Simulation summary

Na4MnO4 (#2) was studied in r2SCAN+U, where its magnetic moment at the Mn site equals 2.38 μB. W3Co3C (#227) was studied in r²SCAN, where its magnetic moment at the W site equals 0.04 μB. EuCm3V4O16 (#21) was studied in r²SCAN, where its magnetic moment at the Eu site equals 5.97 μB. Ce3O4Te (#123) was studied in r2SCAN+U, where its magnetic moment at the O site equals -0.03 μB and its magnetic moment at the Te site equals -0.04 μB.